Computed values

| Crystal | Space group | Theory | Remark | Result |
|---|---|---|---|---|
| Ta4CuP | P4/mcc | DFT-r2SCAN | - | volume of the conventional unit cell (Z = 2) 187.4 Å³; volume per atom 15.62 Å³ |
| In₃PbPd₂ | No. 42 | DFT-PBEsol | - | unit cell volume 495.4 Å³; number of atoms in the cell 24 |
| ordered Li₀.₅Na₀.₅GaS₂ | No. 82 | DFT-r2SCAN | doubtful: two programs disagree under PBEsol | volume of the unit cell 346.2 Å³; number of atoms in the cell 16 |
| Al₂Ga₂InN₅ | No. 44 | DFT-HSE06 | - | cell volume V 233.2 Å³; number of formula units Z 2 |
| Bi₂GeSb₂Te₇ | No. 156 | rev-vdW-DF2 | - | cell volume V 389.6 Å³; number of formula units Z 1 |
| Y2NiAuC | P4/mmm | DFT-r2SCAN | - | unit-cell volume (Z = 1) 91.13 Å³; volume per atom 18.23 Å³ |
| MgSnV₃ | No. 166 | DFT-PBE | - | volume of the unit cell (hexagonal axes, 30 atoms) 528.6 Å³ |
| Y₃Fe₅O₁₂ (YIG) | No. 230 | DFT-PBEsol | doubtful | volume of the conventional unit cell 1789 Å³; number of formula units Z 8 |
| AgPd₂Zn | No. 225 | DFT-PBEsol | - | unit-cell volume (Z = 4) 235.4 Å³; volume per atom 14.71 Å³ |
| Gd₂Sn | No. 194 | DFT-r2SCAN | - | unit cell volume (6 atoms) 170.0 Å³ |
| Fe7Ni | I4/mmm | DFT-PBEsol | - | unit-cell volume 176.1 Å³; number of formula units Z 2 |
| GeSi | No. 38 | DFT-PBE | - | volume of the conventional unit cell 351.5 Å³; number of formula units Z 8; volume per atom 21.97 Å³ |
| HfMoS₈Sn₂ | No. 12 | r2SCAN+SOC | - | unit cell volume 554.3 Å³; number of formula units Z 2 |
| C12H18N4O | P-1 | r2SCAN+rVV10 | - | unit cell volume (Z = 2) 574.7 Å³; volume per atom 8.210 Å³ |
| RbSbSc₂Se₅ | No. 11 | r2SCAN+rVV10 | - | volume of the unit cell (Z = 2) 492.8 Å³; volume per atom 27.38 Å³ |
| CeRh | No. 63 | DFT-PBE | - | unit cell volume 175.7 Å³; number of formula units Z 4 |